Computed values

## La₃AgSnS₇ in P6₃
r2SCAN+rVV10 results
volume of the conventional unit cell: 566.4 Å³
number of atoms in the cell: 24

## Li2Sn2TeSe2 in R-3m
r2SCAN+rVV10 results
unit cell volume (hexagonal axes): 523.1 Å³
number of atoms in the cell: 21

## tetragonal GeSiC$_2$ in I$\bar{4}$2d
PBE+D3(BJ) results
unit cell volume: 177.5 Å³
number of formula units Z: 4

## trigonal InBNP in P3m1
DFT (PBEsol) results
unit cell volume: 54.83 Å³
number of formula units Z: 1

## hexagonal Ti$_3$ZnO in P6$_3$/mmc
HSE06 hybrid DFT results
unit cell volume: 135.5 Å³
number of formula units Z: 2

## monoclinic Rb$_2$PuHfTe$_4$ in P2/m
r2SCAN+rVV10 results
volume of the conventional unit cell: 283.1 Å³
number of atoms in the cell: 8

## tetragonal TaNO in I4$_1$md
BEEF-vdW results
unit cell volume (12 atoms): 161.4 Å³

## trigonal GaAl$_2$P$_3$ in P3m1
r2SCAN meta-GGA results
unit-cell volume (6 atoms): 122.4 Å³

## orthorhombic K$_3$Gd(BO$_3$)$_2$ in Pnnm
r2SCAN meta-GGA results
cell volume: 360.5 Å³
number of formula units Z: 2

## tetragonal LuAsO$_4$ in P4/nbm
AM05 results
cell volume V: 133.9 Å³
number of formula units Z: 2

## hexagonal SrPdSb in P$\bar{6}$m2
rev-vdW-DF2 results
cell volume V: 81.95 Å³
number of atoms in the cell: 3
volume per atom: 27.32 Å³

## tetragonal BaNi$_2$P$_2$ in I4/mmm
PET-OMAD-S (machine-learned potential) results
cell volume (Z = 2): 177.6 Å³
volume per atom: 17.76 Å³

## half-Heusler YNiBi in F$\bar{4}$3m
DFT (PBE) results
unit cell volume (12 atoms): 273.4 Å³
volume per atom: 22.78 Å³

## orthorhombic CuNi$_3$ in Fmmm
MS0 results
conventional cell volume: 169.0 Å³
number of atoms in the cell: 16

## rhombohedral Rb$_2$CdSeSO$_6$ in R3m
MACE-MPA-0+D3(BJ) (machine-learned potential) results
cell volume V (hexagonal axes, Z = 3): 562.3 Å³

## rhombohedral CuAlSe$_2$ in R3m
PBEsol+D3(BJ) results
volume of the unit cell (hexagonal axes, Z = 3): 250.0 Å³

## Ca16Sn15O46(CO2) in P-1
r2SCANh results
conventional cell volume (Z = 1): 988.0 Å³

## Ga4SbAs2P in P-42m
GFN1-xTB (tight binding) results
unit-cell volume: 198.4 Å³
number of formula units Z: 1
volume per atom: 24.81 Å³

## Ag2AuSc2GaO6 in P-3m1
r2SCAN meta-GGA results
volume of the unit cell: 158.3 Å³
number of formula units Z: 1

## cubic Mg$_3$ZnTe$_4$ in P$\bar{4}$3m
PET-OMat-S+D3(BJ) (machine-learned potential) results
unit cell volume: 254.5 Å³
number of formula units Z: 1

## cubic RhCoAl$_2$ in Fm$\bar{3}$m
DFT (PBEsol) results
cell volume (Z = 4): 196.3 Å³

## PtAgCu2 in P2/m
MACE-MPA-0 (machine-learned potential) results
volume of the unit cell: 58.26 Å³
number of formula units Z: 1

## hexagonal YCuP in P$\bar{6}$m2
HSE06 hybrid DFT results
unit-cell volume (Z = 1): 52.81 Å³

## tetragonal YRu$_2$P$_2$ in I4/mmm
HSE12s results
unit cell volume (10 atoms): 152.0 Å³

## tetragonal HfNbCN in P4/mmm
DFT (PBEsol) results
cell volume (Z = 1): 44.80 Å³

## monoclinic NaYCl$_4$ in P2/c
r2SCAN0 results
unit cell volume (12 atoms): 328.1 Å³

## LiCrS2 in C2/m
DFT (PBEsol) results
unit cell volume (Z = 2): 119.3 Å³

## rhombohedral InSbSeTe$_2$ in R3m
PET-OMat-S+D3(BJ) (machine-learned potential) results
volume of the unit cell (hexagonal axes, 15 atoms): 432.1 Å³

## orthorhombic Au$_4$CoIn$_2$Sn in Pmm2
DFT (PBEsol) results
cell volume V (8 atoms): 152.0 Å³

## trigonal PbSnCO in P3m1
rev-vdW-DF2 results
volume of the conventional unit cell (4 atoms): 76.88 Å³

## orthorhombic Sc$_3$In$_2$YN$_6$ in Amm2
BEEF-vdW results
unit cell volume: 305.1 Å³
number of atoms in the cell: 24

## monoclinic Cs$_4$HfO$_4$ in C2/m
DFT (PBEsol) results
unit cell volume (Z = 2): 449.5 Å³